| Formula | Space group | Theory | Result |
|---|---|---|---|
| tetragonal Mg-Pt-Zn compound Mg$_4$PtZn$_3$ | P4/mmm | r²SCAN | Pt-5d N(E$_F$) per eV per Pt atom 0.22; Zn-3d N(E$_F$) per eV per Zn atom 0.004 |
| tetragonal Sc-Pd-Sn compound ScPd$_{12}$Sn$_3$ | P4/mmm | r²SCAN | Sc-3d N(E$_F$) per eV per Sc atom 0.14; Pd-4d N(E$_F$) per eV per Pd atom 0.14; Sn-5s N(E$_F$) per eV per Sn atom 0.017; Sn-5p N(E$_F$) per eV per Sn atom 0.12 |
| NiMo6Se8 | P1 | r²SCAN | Ni-3d N(E$_F$) per eV per Ni atom 0.41; Mo-4d N(E$_F$) per eV per Mo atom 0.23; Se-4p N(E$_F$) per eV per Se atom 0.11 |
| cubic Zn-Ga-Sn compound Zn$_4$GaSn | F$\bar{4}$3m | r²SCAN | Zn-3d N(E$_F$) per eV per Zn atom 0.010; Ga-4s N(E$_F$) per eV per Ga atom 0.098; Ga-4p N(E$_F$) per eV per Ga atom 0.38; Sn-5s N(E$_F$) per eV per Sn atom 0.080; Sn-5p N(E$_F$) per eV per Sn atom 0.35 |
| cubic molybdenum cobalt platinum nitride Mo$_3$CoPtN | P2$_1$3 | r²SCAN | Mo-4d N(E$_F$) per eV per Mo atom 0.75; Co-3d N(E$_F$) per eV per Co atom 1.25; Pt-5d N(E$_F$) per eV per Pt atom 0.39; N-2p N(E$_F$) per eV per N atom 0.14 |
| BaRh | Cmcm | r²SCAN | Ba-5d N(E$_F$) per eV per Ba atom 0.29; Rh-4d N(E$_F$) per eV per Rh atom 0.71 |
| tetragonal U-Au-Sn compound UAu$_2$Sn | I4/mmm | r²SCAN | U-6d N(E$_F$) per eV per U atom 0.38; U-5f N(E$_F$) per eV per U atom 0.64; Au-5d N(E$_F$) per eV per Au atom 0.059; Sn-5s N(E$_F$) per eV per Sn atom 0.061; Sn-5p N(E$_F$) per eV per Sn atom 0.26 |
| Zn2GaSn | I-42d | r²SCAN | Zn-3d N(E$_F$) per eV per Zn atom 0.011; Ga-4s N(E$_F$) per eV per Ga atom 0.074; Ga-4p N(E$_F$) per eV per Ga atom 0.31; Sn-5s N(E$_F$) per eV per Sn atom 0.051; Sn-5p N(E$_F$) per eV per Sn atom 0.60 |